DFT results

When Sr2Ge2Bi (space group Cmmm, No. 65) is calculated with r2SCAN+rVV10, the density is 6.17 g/cm³, the energy above competing phases is 43 meV/atom, the cohesive energy is 3.63 eV/atom and the states at Fermi level is 0.40 per eV per atom.